Computed values

Task: estimate the r2SCAN result for Ga₂Au₂SiO₄ (space group P2₁/c).
Answer: conventional cell volume 1057 Å³ and number of formula units Z 8

Task: estimate the PW91 result for Al₃GaO₆ (space group Cm).
Answer: volume of the conventional unit cell 201.6 Å³ and number of formula units Z 2

Task: estimate the r2SCAN result for Ca2VO4Br (space group Pbcm).
Answer: unit cell volume (32 atoms) 503.4 Å³ and volume per atom 15.73 Å³

Q: What does PET-OMat (a learned potential that was trained on PBE), at its own relaxed structure and not DFT's give for α-Li₂O?
A: The conventional cell volume (12 atoms) is 99.12 Å³.